cobalt chloride (CoCl2) (space group Fm-3m, No. 225)
functional: MS2
remark: not the ground state; doubtful: it includes the strain energy of another functional's geometry
relative energy vs. the R-3m polymorph: 364.8 meV/atom